Pd2CuSn (P4/mmm) by DFT (PBEsol) => volume of the unit cell (Z = 1) 60.25 Å³
cubic Sb (No. 225) by DFT (LDA) => volume of the unit cell (4 atoms) 103.2 Å³, volume per atom 25.81 Å³
Ba7CaHf8O24 (Pm-3m) by SevenNet-l3i5+D3(BJ) (machine-learned potential) => volume of the unit cell (40 atoms) 579.5 Å³
PbTiO3 (C2/m) by CHGNet 0.3.0 (machine-learned potential) => volume of the unit cell (Z = 4) 285.0 Å³
rhombohedral AlPt3 (No. 167) by DFT (r2SCAN) => volume of the unit cell (hexagonal axes) 353.3 Å³, number of formula units Z 6
trigonal ZnMgO2 (No. 156) by MACE-MPA-0 (machine-learned potential) => volume of the unit cell 49.04 Å³, number of formula units Z 1, volume per atom 12.26 Å³
monoclinic Lu2CCl2 (No. 12) by SCAN+rVV10 => volume of the unit cell (Z = 2) 199.2 Å³
cubic Ti2CuRu (No. 225) by DFT (LDA) => volume of the unit cell 219.4 Å³, number of atoms in the cell 16
monoclinic ZnNSe3 (No. 12) by PBE+D3(BJ) => volume of the unit cell 389.6 Å³, number of formula units Z 4
cubic BiLa3O6 (No. 206) by DFT (r2SCAN) => volume of the unit cell 1449 Å³, number of atoms in the cell 80
triclinic MoLiOBr2F3 (No. 2) by rev-vdW-DF2 => volume of the unit cell (16 atoms) 303.7 Å³
tetragonal HfGeO4 (No. 113) by MACE-MPA-0 (machine-learned potential) => volume of the unit cell (Z = 2) 133.5 Å³